[B3LYP] alpha-AgGaO2: unit cell volume (hexagonal axes, Z = 3) = 149.4 Å³
[r2SCAN] orthorhombic Al4SiC4 in Pnma: unit cell volume = 402.1 Å³, number of formula units Z = 4
[LDA] hexagonal Na2NCl in P-6m2: unit cell volume (Z = 2) = 139.8 Å³
[r2SCAN] Ca2TiSnSi2O10 in P-1: cell volume V = 189.9 Å³, number of formula units Z = 1, volume per atom = 11.87 Å³
[rigid-ion Morse (force field)] rhombohedral CaMnSi2O6 in R-3: unit cell volume (hexagonal axes) = 367.4 Å³, number of atoms in the cell = 30
[PBEsol] MnO2 in Pnnm: conventional cell volume = 54.16 Å³, number of formula units Z = 2
[HSE06] orthorhombic Ca4Co2NiPtN4 in Fmmm: unit cell volume (48 atoms) = 722.8 Å³
[rVV10] monoclinic ZrMo2Se4Te2 in Cm: cell volume V (Z = 2) = 440.0 Å³
[r2SCAN] Hf3GeO8 in P-43m: unit cell volume = 127.7 Å³, number of atoms in the cell = 12, volume per atom = 10.65 Å³
[r2SCAN] CaZrNi2Si2 in P-3m1: unit cell volume = 102.6 Å³, number of formula units Z = 1
[vdW-DF-cx] rhombohedral lead bromide (PbBr2) in R-3m: unit cell volume (hexagonal axes) = 318.7 Å³, number of atoms in the cell = 9
[PBE+D3(BJ)] trigonal tantalum tungsten molybdenum sulfide (TaW2MoS8) in P3m1: cell volume V = 212.4 Å³, number of formula units Z = 1
[EAM (force field)] omega-Zr in P6/mmm: unit-cell volume (3 atoms) = 70.34 Å³
[r2SCAN] cubic V-W-Re compound V2WRe in Fm-3m: cell volume (16 atoms) = 225.1 Å³
[r2SCAN] monoclinic In2PAs in Cm: unit cell volume = 433.3 Å³, number of formula units Z = 4
[r2SCAN] rhombohedral rubidium tantalum fluoride (RbTaF6) in R-3: volume of the conventional unit cell (hexagonal axes) = 389.8 Å³, number of atoms in the cell = 24
[MACE-MPA-0 (machine-learned potential)] orthorhombic BeB2C2 in Pnnm: unit cell volume (10 atoms) = 78.43 Å³
[r²SCAN+rVV10] WSi2P4 in R3m: unit cell volume (hexagonal axes, 21 atoms) = 391.0 Å³
[r²SCAN+rVV10] cubic titanium rhodium boride (Ti2Rh6B) in Fm-3m: volume of the unit cell = 477.0 Å³, number of formula units Z = 4
[r²SCAN+rVV10] SrPd2Bi2 in P21/m: conventional cell volume = 251.2 Å³, number of formula units Z = 2
[MACE-MPA-0 (machine-learned potential)] BaSnZr2O6 in Pmm2: unit cell volume (10 atoms) = 153.7 Å³
[SevenNet-0 (machine-learned potential)] tetragonal hafnium oxide (HfO2) in P4_2/nmc: unit cell volume = 67.68 Å³, number of formula units Z = 2
[r2SCAN] tetragonal lanthanum copper oxide (LaCu2O4) in I4_1/a: cell volume (28 atoms) = 336.6 Å³, volume per atom = 12.02 Å³
[PBE] tetragonal cerium tungsten boride (CeW4B4) in P4_2/n: volume of the unit cell = 248.0 Å³, number of atoms in the cell = 18, volume per atom = 13.78 Å³
[r2SCAN] orthorhombic CdGaON in Pca2_1: conventional cell volume (Z = 4) = 215.2 Å³
[GFN1-xTB (tight binding)] rhombohedral In5P2As3 in R3m: conventional cell volume (hexagonal axes, 30 atoms) = 822.0 Å³
[r²SCAN+rVV10] rhombohedral lithium lead lutetium telluride (Li3Pb2Lu3Te8) in R-3m: unit cell volume (hexagonal axes, Z = 3) = 1430 Å³
[r2SCAN] hexagonal niobium molybdenum nitride (Nb3MoN4) in P-6m2: cell volume V (8 atoms) = 85.20 Å³
[PBE+U] PbCoBO4 in Pnma: volume of the conventional unit cell (28 atoms) = 325.4 Å³
[AM05] half-Heusler HfPtGe in F-43m: unit cell volume = 228.2 Å³, number of formula units Z = 4
[PET-OMat-S (machine-learned potential)] monoclinic BaPI in Cc: volume of the unit cell (Z = 4) = 446.5 Å³
[SevenNet-0 (machine-learned potential)] NbTaV in Imma: unit-cell volume = 205.0 Å³, number of atoms in the cell = 12